r2SCAN+rVV10 predicts that SrB2Br8 (space group C2/c, No. 15) has an electron effective mass at 10° from the c axis of 1.2 m_0, an electron effective mass m* along a direction tilted 10° from the reciprocal axis a* of 1.8 m_0 and a conduction-band effective mass along b of 1.9 m_0.